Calculated properties

crystal	symmetry	method	remark	result
Pu2SOCl2	P-4m2	PBEsol	another spin order may be lower	magnetic moment per formula unit 10.00 μB
La2ScCu2	P4/mbm	PBE	-	net magnetic moment 0.00 μB/formula unit
L12 MnPt3	Pm-3m	r²SCAN	-	net magnetic moment per f.u. 4.63 Bohr magnetons
Cu6 Pd4 Po4 Te7	P-3m1	r²SCAN	-	magnetic moment 0.00 μB/formula unit
As1 Ga1 O5 Si1	P21/c	r2SCAN+rVV10	-	total spin moment per formula unit 0.00 μB
Zr6AlSi	Pm-3	r²SCAN	-	net magnetic moment 1.45 μB per formula unit
As1 Ca1 Ir1	P213	r²SCAN	-	magnetic moment per formula unit 0.00 μB
Ca2 O4 Ru1	Cmce	PBE	doubtful: the run may have ended in a false, metastable or unconverged electronic or spin state	net moment 0.00 μB/formula unit